Calculated properties

[PBEsol] Ti₈CoPd₃ in P4/mmm, No. 123: formation energy from the elements = -0.42 eV per atom
[r²SCAN] BaZn₃S₄ in P2, No. 3: formation energy from the elements = -1.22 eV per atom
[r²SCAN+SOC] Ca₃MgCuAg in I4/mmm, No. 139: formation energy from the elements = -0.10 eV per atom
[r²SCAN+U] AlCr₃O₆ in P3̄m1, No. 164: formation energy from the elements = -2.55 eV per atom
[r²SCAN+U+rVV10] CoC₂O₄·4H₂O in P1̄, No. 2: formation energy from the elements = -1.17 eV per atom
[AM05] Mn₂HgC in R3̄m, No. 166 (remark: doubtful: it includes the strain energy of another functional's geometry): formation energy from the elements = -0.12 eV per atom
[r²SCAN] ScIr3Al2 in P4/mmm: formation energy from the elements = -1.04 eV per atom
[r²SCAN] Pt₂TlSn in Pmmn, No. 59: formation energy from the elements = -0.42 eV per atom
[r²SCAN] LaRhAs in I4₁md, No. 109: formation energy from the elements = -1.28 eV per atom
[BLYP] antimony arsenide (SbAs) in R3m, No. 160 (remark: it relaxed far from the starting structure): formation energy from the elements = 0.00 eV per atom
[r²SCAN+rVV10] C12H12CdN12 in P-1: formation energy from the elements = 0.04 eV per atom
[r²SCAN] Sc₃AlN₂ in P6₃/mmc, No. 194: formation energy from the elements = -1.57 eV per atom
[r²SCAN+U] Ba₂GdMoO₆ in C2/m, No. 12: formation energy from the elements = -3.04 eV per atom
[r²SCAN] Cu₃AuS₂ in R3̄m, No. 166: formation energy from the elements = -0.12 eV per atom
[r²SCAN] Fe₂TiGa in Fm3̄m, No. 225: formation energy from the elements = -0.19 eV per atom
[optPBE-vdW] GaSc2Al2N5 in C2: formation energy from the elements = -1.39 eV per atom
[r²SCAN] V₃W in Fm3̄m, No. 225: formation energy from the elements = -0.05 eV per atom
[r²SCAN+rVV10] TeSeI₂ in Cm, No. 8: formation energy from the elements = -0.01 eV per atom
[r²SCAN] Tl₆La₄TiTa₄O₂₁ in P4/m, No. 83: formation energy from the elements = -2.70 eV per atom
[r²SCAN] Sc₂Cr₄In₃C₃ in C2/c, No. 15: formation energy from the elements = -0.28 eV per atom
[r²SCAN] NaLaRhH₅ in P4/nmm, No. 129: formation energy from the elements = -0.51 eV per atom
[optPBE-vdW] Ge2Si3 in R3m: formation energy from the elements = 0.03 eV per atom
[r²SCAN] Sc₂Tc₃Si in P6₃/mmc, No. 194: formation energy from the elements = -0.52 eV per atom
[r²SCAN] MoCo4 in I4/m: formation energy from the elements = 0.12 eV per atom